Calculated properties

PET-OMat-S (machine-learned potential) predicts that orthorhombic CaLaGaSi [Amm2] has a compression modulus of 52 GPa.